DFT results

Within DFT-r2SCAN, the (213) surface plane of lithium yttrium palladium germanide LiYPdGe2 (I-4m2) is found to have a surface energy of 1.2 J/m².